Calculated properties

Q: What does r²SCAN+U give for Ti2OsO6 (P21/c, No. 14)?
A: The max. AM spin splitting is 0.33 eV, the mean altermagnetic spin-splitting energy ⟨ΔE⟩ is 0.078 eV and the altermagnetic (AM) stabilisation energy ΔE = min(E_non-AM) − min(E_AM) is -0.3 meV per magnetic atom.